Computed values

According to r²SCAN, PdLiH2 (R-3m) has a formation energy of -0.28 eV/atom.
According to LDA, VTaC2 (P-6m2) has a formation energy of -0.34 eV/atom.
At the PET-OMat-S (machine-learned potential) level, Ti4Zr2TaHfSi8 (Cm) shows a formation energy of -0.77 eV/atom.
At the r²SCAN level, PbSiO3 (Pnma) shows a formation energy of -2.35 eV/atom. In experiments on PbSiO3 (phase not stated), the formation enthalpy is -1145 kJ/mol (298 K).
According to r2SCAN+rVV10, ZrLaN2 (Fd-3m) has a formation energy of -1.81 eV/atom.
According to r²SCAN, LiNi2AlO6 (C2/m) has a formation energy of -1.73 eV/atom.
At the r2SCAN+U level, TiFeCs2O4 (C2) shows a formation energy of -2.20 eV/atom.
According to PBE, SnAg2SeS2 (Cc) has a formation energy of -0.24 eV/atom.
At the r2SCAN+rVV10 level, PtCaSr (F-43m) shows a formation energy of -0.69 eV/atom.
At the r2SCAN+rVV10 level, VCrS3 (R3c) shows a formation energy of -1.12 eV/atom.
At the r2SCAN+rVV10 level, Rb2K4SbP (R-3m) shows a formation energy of -0.45 eV/atom.
At the r2SCAN+U level, FeMnAc2O6 (P-1) shows a formation energy of -2.89 eV/atom.
At the r²SCAN level, NbWC2 (Pmm2) shows a formation energy of -0.21 eV/atom.
At the r2SCAN+rVV10 level, Ta4Os3Ni5Te8 (P1) shows a formation energy of -0.30 eV/atom.
At the PBEsol level, Mo2BaN4 (P6_322) shows a formation energy of -0.64 eV/atom.
According to vdW-DF, fergusonite LaNbO4 (C2/c) (remark: doubtful: it includes the strain energy of another functional's geometry) has a formation energy of -3.39 eV/atom.